Calculated properties

## C2GeP4 (Pn-3m)
PET-OMat-S (machine-learned potential) results
volume: 66.9 Å³ per atom